Al2 Ga2 In1 Sb5 in C2 was studied in PBEsol, where its conventional cell volume (20 atoms) equals 599.5 Å³.